{"compound": "orthorhombic Ba₄Nb₄O₁₁", "space_group": "Cmmm", "method": "r2SCAN", "E above hull [meV per atom]": 93, "crystal binding energy relative to isolated atoms [eV/atom]": 6.35, "total density of states (TDOS) at E_F [per eV per atom]": 0.28, "γ_band [mJ/(mol K²)]": 12.5, "mass per unit volume [g/cm³]": 6.60}